DFT results

| crystal | space group | system | functional | result | measured |
|---|---|---|---|---|---|
| Ca2Al(SO4)2ClF2·4H2O | I4/m | electrons | r2SCAN+SOC | (PF/τ)_max (300 K) 3.0 ×10¹⁰ W/(m K² s); (PF/τ)_max (600 K) 8.3 ×10¹⁰ W/(m K² s); (PF/τ)_max (900 K) 15 ×10¹⁰ W/(m K² s) | - |
| CsCl-type NdTl | - | - | r2SCAN | room-temperature resistivity 37 uOhm cm | - |
| (010) La$_{3}$AlO$_{6}$ surface | Cmc2$_{1}$ | top layer 2 O, then O | r2SCAN | filled surface-state level above E$_{v}$ 0.47 eV; empty surface state depth below E$_{C}$ 0.48 eV; scalar surface stress ½ Tr f (positive if tensile) 1.9 N/m | - |
| Rb$_{2}$Pm$_{2}$HfSe$_{6}$ | C2/m | - | r2SCAN+rVV10 | electron effective mass m$_{n}$* (density of states) 0.89 m_0; conduction-band effective DOS at 300 K 2.1e+19 cm⁻³; energy separation to the next conduction band 0.26 eV; effective mass of a hole (m*$_{h}$) 0.72 m_0; hole density-of-states effective mass 1.4 m_0; effective valence band density of states (300 K) 4.2e+19 cm⁻³ | - |
| Sc$_{2}$CuZn | P4/mmm | - | r2SCAN | ⟨V$_{Bader}$⟩(Sc) 11.9 Å^3; ⟨V$_{Bader}$⟩(Cu) 23.5 Å^3; ⟨V$_{Bader}$⟩(Zn) 23.6 Å^3 | - |
| PuBr3-type neodymium tribromide | - | - | r2SCAN+D3(BJ) | net spin moment 0.8 Bohr magnetons per atom | - |
| Cu2MnIn | Fm-3m | - | revPBE | net spin moment 1.0 Bohr magnetons per atom | saturation moment per atom 1 μB |
| ScMg3Ag2 | Pmc21 | - | r2SCAN | hyperbolic window width 0.00 eV; mean imaginary dielectric constant ε₂ due to interband transitions at wavelengths of 800 to 2500 nm 52 | - |
| Hf$_{6}$MnIr$_{5}$ | Immm | - | r2SCAN | 450 nm reflectance 43 %; 550 nm reflectance 45 %; 633 nm reflectance 51 %; 650 nm reflectance 52 % | - |
| KNa2BN2 | I4/mmm | holes | HSE06+SOC | Seebeck coefficient S at T = 600 K and doping concentration 1e+18 cm⁻³ 818 uV/K; Seebeck coefficient S at T = 600 K and doping concentration 1e+19 cm⁻³ 620 uV/K; Seebeck coefficient S at T = 600 K and doping concentration 1e+20 cm⁻³ 422 uV/K; Seebeck coefficient S at T = 600 K and doping concentration 1e+21 cm⁻³ 225 uV/K | - |
| Li$_{5}$Au$_{6}$Sn | Immm | - | r2SCAN | N(E$_{F}$) with SOC 0.21 per eV per atom | - |
| (HBr)$_{2}$(Se$_{2}$Br$_{2}$) | P1 | - | r2SCAN+rVV10 | average QTAIM charge of H 0.20 e; average QTAIM charge of Se 0.23 e; average QTAIM charge of Br -0.21 e | - |
| CdGaPSe | R3m | - | PET-OMat-S (machine-learned potential) | formation enthalpy -0.4 eV atom⁻¹ | - |
| Sr$_{2}$Mn$_{2}$O$_{4}$Se | Pnma | - | HSE06 | computed smallest valence-to-conduction band separation at the same k-point 2.87 eV | - |
| Ag$_{2}$MgO$_{4}$ | I4$_{1}$/a | - | r2SCAN | occupation n_4d per Ag atom 9.1; occupied Ag 4d band center relative to the valence band maximum -4.08 eV; occupation n_2p per O atom 5.0; occupied O 2p band center relative to the valence band maximum -2.16 eV | - |
| RbTlS | Pnma | - | r2SCAN+rVV10 | occupied S 3p band center relative to the valence band maximum -1.58 eV | - |
| double perovskite strontium magnesium molybdenum oxide | P2$_{1}$/c | - | r2SCAN | upper limit of the phonon spectrum 821 cm-1; mean phonon frequency 334 cm-1; first-moment Debye temperature 640 K; largest phonon DOS gap 71 cm-1; zero-point vibrational energy 62.1 meV/atom; specific heat c$_{v}$ at 298 K 0.500 J/(g K) | - |
| Mg$_{14}$Rh$_{6}$IrCu$_{21}$ | P-1 | - | r2SCAN | V/N 14 Å^3/atom | - |
| Y$_{5}$Ag | P4/mmm | - | r2SCAN | bare intraband plasma frequency ħω_p 2.92 eV; lowest of the three principal unscreened plasma energies 1.49 eV; energy of the lowest plasmon mode 11.95 eV; plasmonic quality factor −ε$_{1}$/ε$_{2}$ at 633 nm 0.06; opaque-surface solar absorptance α$_{sol}$ 46 %; luminous transmittance T$_{lum}$ for a 10 nm thin film 31 % | - |
| Ba$_{2}$CaIn$_{2}$As$_{4}$ | C2/m | - | r2SCAN+rVV10 | E$_{hull}$ 8 meV/atom; crystal binding energy relative to isolated atoms 3.75 eV atom⁻¹; density 5.43 g/cm3 | - |
| D024 HfPt$_{3}$ | - | - | r2SCAN | formation enthalpy -1.1 eV atom⁻¹ | formation enthalpy -513 kJ/mol (298 K) |
| ordered In$_{0.2}$Al$_{0.8}$P | I-4 | - | HSE06 | computed band-gap energy 2.4 eV | - |
| TiSeTe | P-3m1 | on the lattice of HfSeTe | HSE06+D3(BJ) | computed band-gap energy 0.0 eV | - |
| Y$_{6}$PSe$_{2}$S$_{3}$ | C2/m | - | r2SCAN | C$_{44}$ 73.7 GPa; C$_{55}$ 73.0 GPa; C$_{66}$ 51.7 GPa; C$_{15}$ -27.8 GPa; C$_{25}$ 27.4 GPa; C$_{35}$ -1.0 GPa | - |